First-principles data

Within DFT (r2SCAN), AlAgSeS (Cc) is found to have a highest polar LO phonon frequency of 477 1/cm. TiSr2O3F2 (P4/nmm) was studied in DFT (r2SCAN), where its highest polar LO phonon frequency equals 893 1/cm. Within DFT (r2SCAN), Ca4N2Se (Cmcm) is found to have a highest polar LO phonon frequency of 530 1/cm. Ba4Sb2O9 (P63/m) was studied in DFT (r2SCAN), where its highest polar LO phonon frequency equals 715 1/cm. Within DFT (r2SCAN), ZnCu2GeTeS3 (Cm) is found to have a highest polar LO phonon frequency of 364 1/cm. Within r2SCAN+U+rVV10 and HSE06, C3H3MnNaO6 (P213) is found to have a highest polar LO phonon frequency of 2927 1/cm. SrNa2P4O12 (P4/nbm) was studied in DFT (r2SCAN), where its highest polar LO phonon frequency equals 1349 1/cm. Within r2SCAN+U and HSE06, Fe3MnTe4 (Cm) is found to have a highest polar LO phonon frequency of 222 1/cm.